Within rVV10, HfH2SeS (C2/m, monoclinic) is found to have a volume of the unit cell (Z = 4) of 398.2 Å³.
Within PET-MAD-S 1.6 (machine-learned potential), VTaS5 (P-1, triclinic) is found to have a volume of the unit cell of 266.6 Å³ and a number of atoms in the cell of 14.
Within r²SCAN+rVV10, Hg6EuP16Se (P1, triclinic) is found to have a volume of the unit cell (24 atoms) of 522.5 Å³.
RbGe (P-62m, hexagonal) was studied in PBEsol, where its volume of the unit cell equals 542.4 Å³, its number of formula units Z equals 6 and its volume per atom equals 45.20 Å³.